Simulation summary

Compound  Symmetry  Theory  Remark  Spin polarisation near the Fermi level [%]  Largest spin moment on one atom [μB]
Mn$_2$Ga$_2$S$_5$ (manganese gallium sulfide)  P$\bar{3}$m1  LDA  not the ground state  15.17  4.047